Simulation summary

At the DFT (r2SCAN) level, FeB2 in Pnma shows a volume of the unit cell (Z = 4) of 84.84 Å³.
According to DFT (PBE), CrTl2NaF6 in Fm-3m has a unit cell volume (Z = 4) of 634.8 Å³ and a volume per atom of 15.87 Å³.
At the PET-MAD-S 1.6 (machine-learned potential) level, ordered Zr0.5Ti0.5TaSi in P4mm shows a volume of the unit cell of 104.2 Å³ and a number of atoms in the cell of 6.
At the DFT (LDA) level, TaCs3S2Se2 in Fmm2 shows a unit-cell volume of 1123 Å³ and a number of atoms in the cell of 32.
According to r²SCAN+rVV10, C10H15N5O2 in P-1 has a unit cell volume (64 atoms) of 545.3 Å³.
According to DFT (r2SCAN), FeAl6 in Cmcm has a unit cell volume (Z = 4) of 410.5 Å³.
At the PET-OMat-S (machine-learned potential) level, TaCa2O3 in Immm shows a unit cell volume of 149.2 Å³, a number of atoms in the cell of 12 and a volume per atom of 12.44 Å³.
According to DFT (r2SCAN), AlIn4As3Sb2 in R3m has a cell volume (hexagonal axes) of 898.3 Å³ and a number of formula units Z of 3.
According to optB88-vdW, Y4As2S3 in P-6m2 has a unit-cell volume (Z = 1) of 230.1 Å³ and a volume per atom of 25.56 Å³.
At the DFT (PBEsol) level, ZrRuN2 in R-3m shows a unit cell volume (hexagonal axes, Z = 3) of 124.0 Å³ and a volume per atom of 10.33 Å³.
According to r²SCAN+rVV10, Bi2B6O9 in P321 has a unit cell volume of 233.1 Å³, a number of atoms in the cell of 17 and a volume per atom of 13.71 Å³.
At the r²SCAN+D3(BJ)-ATM level, Ga2CdBa2O6 in C2/m shows a unit cell volume of 351.5 Å³, a number of atoms in the cell of 22 and a volume per atom of 15.98 Å³.
According to DFT (LDA), L11 CuNi has a volume of the unit cell (hexagonal axes, 6 atoms) of 62.19 Å³ and a volume per atom of 10.37 Å³.
At the DFT (PBEsol) level, ZnSiO3 in R3c shows a cell volume V (hexagonal axes) of 253.2 Å³ and a number of atoms in the cell of 30.
At the optB86b-vdW level, Cd3CaO4 in Pm-3m shows a volume of the unit cell (Z = 1) of 107.0 Å³.
At the DFT (PBEsol) level, InRbS2 in R-3m shows a conventional cell volume (hexagonal axes) of 297.8 Å³ and a number of atoms in the cell of 12.
According to r²SCAN+rVV10, TlNaBr2 in I41/amd has a volume of the unit cell of 505.3 Å³ and a number of atoms in the cell of 16.
At the DFT (r2SCAN) level, CuTlCsF6 in Imma shows a volume of the conventional unit cell of 638.3 Å³ and a number of atoms in the cell of 36.
At the MACE-MPA-0 (machine-learned potential) level, SmIr2Si2 in I4/mmm shows a volume of the conventional unit cell of 169.6 Å³ and a number of formula units Z of 2.
According to DFT (r2SCAN), CdZnTe2 in Pmm2 has a cell volume V of 381.5 Å³ and a number of atoms in the cell of 12.
According to HSE12, ordered In0.2Ga0.8P0.4As0.6 in R3m has a cell volume (hexagonal axes) of 684.3 Å³ and a number of atoms in the cell of 30.
According to r²SCAN+rVV10, Ba3P14 in P-3m1 has a unit cell volume (Z = 1) of 458.5 Å³ and a volume per atom of 26.97 Å³.
At the optB88-vdW level, GeSn3S5Se3 in Pm shows a volume of the conventional unit cell of 289.4 Å³ and a number of formula units Z of 1.
According to hybrid DFT (HSE06), Sr3SSe2 in P-3m1 has a unit cell volume of 178.0 Å³ and a number of formula units Z of 1.